Calculated properties

CdLaCsSe3 (Cmcm, No. 63) | PET-OMat-S (machine-learned potential) (remark: without LO-TO splitting) | highest-frequency Γ mode without LO–TO splitting 191 cm-1
Nb0.5V0.5B2 (P6/mmm, No. 191), random-alloy phase | r2SCAN meta-GGA | mixing enthalpy 30.4 meV atom⁻¹ | regular-solution interaction parameter 0.365 eV per shared site | crystal density 6.05 g/cm³ | volume in excess of the Vegard's law prediction 1.0 %
Ca2Pd3Sn4 (Cmce) | r2SCAN meta-GGA | first-neighbor distance r(Pd–Sn) 2.71 Å | first-neighbor distance r(Ca–Pd) 3.19 Å
BaAuGa2Ge (I-4m2) | r2SCAN meta-GGA | ε1 at 633 nm -3.6 | imaginary dielectric function ε2(633 nm) 19